r2SCAN gives Fe₂Th₂Si₂C in C2/m, No. 12 a cell volume V of 241.8 Å³ and a number of formula units Z of 2.

vdW-DF gives NiAs-type SnAu a volume of the unit cell (4 atoms) of 104.7 Å³.

HSE06 gives RuCs₂O₂Cl₄ in I4/mmm, No. 139 a conventional cell volume (Z = 2) of 553.2 Å³.

HSE06 gives SnTi2CGe2 in I-4m2 (remark: doubtful: it relaxed to a cell whose proportions differ from the given one's by over 8%) a cell volume (Z = 2) of 247.5 Å³.

r2SCAN predicts that PtCsRbF₆ in P312, No. 149 has a conventional cell volume of 198.3 Å³ and a number of formula units Z of 1.

WC gives CuAu I a volume of the unit cell (Z = 1) of 28.55 Å³.

PBEsol gives Ag₂ThBa₂Se₅ in C2/m, No. 12 a unit cell volume of 553.1 Å³ and a number of formula units Z of 2.

MACE-MPA-0 (machine-learned potential) gives Fe3PtNi4 in P4/mmm a volume of the unit cell (Z = 1) of 95.78 Å³.

r2SCAN predicts that Al₂Ga₂As₂O₉ in Pbam, No. 55 has a unit cell volume (Z = 2) of 348.9 Å³.

r²SCAN+rVV10 predicts that NaGaO2 in Pna21 has a unit cell volume of 206.9 Å³ and a number of formula units Z of 4.

r²SCAN+rVV10 predicts that Be₂MgP₂ in P-3m1, No. 164 has a unit cell volume of 71.05 Å³ and a number of atoms in the cell of 5.

r²SCAN+U+rVV10 predicts that NiCaF₆ in R-3, No. 148 has a unit-cell volume (hexagonal axes, 24 atoms) of 295.4 Å³.

MS2 predicts that inverse spinel Ga₂CoO₄ in Imma, No. 74 has a volume of the unit cell (28 atoms) of 288.1 Å³.

PBEsol predicts that AlInP₂ in P-6m2, No. 187 has a unit-cell volume of 88.49 Å³ and a number of formula units Z of 1.

r2SCAN gives CrMoC in Pna2₁, No. 33 a unit-cell volume (12 atoms) of 138.0 Å³.

MACE-MPA-0 (machine-learned potential) gives IrPt in P-3m1, No. 164 a conventional cell volume (Z = 2) of 60.44 Å³ and a volume per atom of 15.11 Å³.

PBE predicts that LiYPtGe in F-43m has a volume of the unit cell of 279.8 Å³ and a number of formula units Z of 4.

PBEsol predicts that alpha-quartz SiO2 in P3221 has a conventional cell volume (Z = 3) of 116.1 Å³ and a volume per atom of 12.90 Å³.

PET-OMAD-S (machine-learned potential) predicts that Co2SSb2O in Pm has a unit cell volume of 90.90 Å³, a number of formula units Z of 1 and a volume per atom of 15.15 Å³.

Tersoff (force field) gives Si a conventional cell volume (8 atoms) of 160.3 Å³ and a volume per atom of 20.04 Å³.

PET-MAD-S 1.6 (machine-learned potential) predicts that Pb₃Sn in P-4m2, No. 115 has a unit cell volume of 159.0 Å³, a number of atoms in the cell of 4 and a volume per atom of 39.75 Å³.

PBEsol predicts that Sn₅OSe₄ in I4/mmm, No. 139 has a conventional cell volume (20 atoms) of 487.6 Å³.

r²SCAN+rVV10 gives NbTaPtTe₆ in Cm, No. 8 a unit cell volume (Z = 2) of 493.1 Å³.

r²SCAN+U gives Mn₃Cu₄O₈ in I4/mmm, No. 139 a unit cell volume (30 atoms) of 385.8 Å³.